DFT results

Pd5Sr (P6/mmm, hexagonal) by DFT (r2SCAN) => r2SCAN electron-phonon resistivity at 300 K in the lowest-resistivity direction, including any SOC correction 17.37 μΩ-cm
Ga2La (P6/mmm, hexagonal), spin-orbit: if heavy by DFT (r2SCAN) => r2SCAN electron-phonon resistivity at 300 K in the lowest-resistivity direction, including any SOC correction 44.17 μΩ-cm, r2SCAN electrical resistivity anisotropy ratio (max/min, including any SOC correction) 2.08, resistivity due to phonon scattering at 77 K, calculated with Ziman's formula 11.31 μΩ-cm, d ln ρe-ph/dT at T = 300 K (r2SCAN, SOC-corrected where applicable) 0.344 % per K, Drude relaxation time at 300 K (r2SCAN, with any spin-orbit correction) 6.2 fs, plasma frequency (r2SCAN, with any SOC correction) 3.84 eV
AlCu3Mg2 (R-3m, rhombohedral), spin-orbit: if heavy by DFT (r2SCAN) => r2SCAN electron-phonon resistivity at 300 K in the lowest-resistivity direction, including any SOC correction 4.85 μΩ-cm, r2SCAN electrical resistivity anisotropy ratio (max/min, including any SOC correction) 1.31, phonon contribution to the resistivity at 77 K from Ziman's formula with the r2SCAN functional and any spin-orbit coupling (SOC) correction 0.75 μΩ-cm, d ln ρe-ph/dT at T = 300 K (r2SCAN, SOC-corrected where applicable) 0.378 % per K, Drude relaxation time at 300 K (r2SCAN, with any spin-orbit correction) 21.7 fs, plasma frequency (r2SCAN, with any SOC correction) 6.25 eV